tetragonal BaPb4Bi5Cu5O10Se5 (P4/n, tetragonal) was studied in r2SCAN+rVV10, where its unit cell volume equals 1099 Å³ and its number of atoms in the cell equals 60.

Within DFT (PBEsol), monoclinic Pt4PdAu (P2/m, monoclinic) is found to have a volume of the unit cell of 91.44 Å³ and a number of formula units Z of 1.

Within PET-OMat-S (machine-learned potential), rhombohedral In5B2PSb6 (R3m, rhombohedral) is found to have a unit cell volume (hexagonal axes, 42 atoms) of 1239 Å³ and a volume per atom of 29.51 Å³.

α-lanthanum sulfide was studied in optB86b-vdW, where its volume of the conventional unit cell equals 492.8 Å³ and its number of atoms in the cell equals 20.

Rb6AgCl8 (R-3) was studied in r2SCAN+rVV10, where its volume of the conventional unit cell (hexagonal axes, 45 atoms) equals 1418 Å³.

MnP-type nickel monosilicide (Pnma, orthorhombic) was studied in PBE+D3, where its volume of the conventional unit cell (8 atoms) equals 94.40 Å³ and its volume per atom equals 11.80 Å³.

trigonal Mg4S2SeTe (P3m1, trigonal) was studied in MACE-MPA-0 (machine-learned potential), where its unit cell volume equals 215.4 Å³ and its number of atoms in the cell equals 8.

tetragonal Sn2Pb4SiO8 (I-4m2, tetragonal) was studied in MACE-MPA-0+D3(BJ) (machine-learned potential), where its unit-cell volume equals 588.6 Å³ and its number of formula units Z equals 2.

α-LiFeO2-type lithium indium oxide was studied in r2SCAN meta-GGA, where its unit cell volume equals 174.2 Å³ and its number of formula units Z equals 4.

Within r2SCAN meta-GGA, cubic AlIn3Se4 (Pm-3m, cubic) is found to have a unit cell volume of 193.3 Å³, a number of formula units Z of 1 and a volume per atom of 24.16 Å³.

Within PBEsol+U, monoclinic magnesium orthotitanate (C2/m, monoclinic) is found to have a unit cell volume of 166.8 Å³ and a number of atoms in the cell of 14.

monoclinic NiAgCu3Al2 (Cm, monoclinic) was studied in r2SCAN+rVV10, where its unit cell volume (14 atoms) equals 177.5 Å³ and its volume per atom equals 12.68 Å³.

Within PET-OMAD-S (machine-learned potential), rhombohedral LiAgNb2O6 (R3, rhombohedral) is found to have a conventional cell volume (hexagonal axes, Z = 3) of 362.4 Å³ and a volume per atom of 12.08 Å³.

monoclinic Cs2NaVO4 (P2_1/m, monoclinic) was studied in r2SCAN meta-GGA, where its volume of the conventional unit cell (16 atoms) equals 309.4 Å³ and its volume per atom equals 19.34 Å³.

Within SevenNet-l3i5 (machine-learned potential), monoclinic La3Y2Ta2O12 (Cm, monoclinic) is found to have a cell volume V (38 atoms) of 568.3 Å³.

orthorhombic Ag3F (Pmm2, orthorhombic) was studied in r2SCAN meta-GGA, where its cell volume (4 atoms) equals 64.20 Å³.